Simulation summary

crystal & symmetry & theory & result \\
\hline
rhombohedral K2TaNbO6 & R3m, rhombohedral & GGA-PBE & unit cell volume (hexagonal axes) 397.1 Å³; number of formula units Z 3 \\
monoclinic In2GaAl2As5 & C2/m, monoclinic & r²SCAN & unit-cell volume (20 atoms) 405.9 Å³ \\